Simulation summary

Task: estimate the r2SCAN result for Zr6CoAs2 in P-62m.
Answer: spread of the superconducting gap over the Fermi surface in r2SCAN, with any correction for spin-orbit coupling 64 %, London penetration depth without defects in r2SCAN, with any correction for spin-orbit coupling 75 nm, coherence length without defects in r2SCAN, with any correction for spin-orbit coupling 195 nm, product of λ and the phonons' mean square energy in r2SCAN, with any correction for spin-orbit coupling 165 meV², logarithmic mean energy of the phonons that couple in r2SCAN, with any correction for spin-orbit coupling 16.0 meV and thermodynamic critical field at 0 K 18 mT